Calculated properties

formula; symmetry; theory; unit cell volume [Å³]; number of formula units Z; volume per atom [Å³]
SmNaCl4; P-1; r²SCAN+rVV10; 302.2; 2; 25.18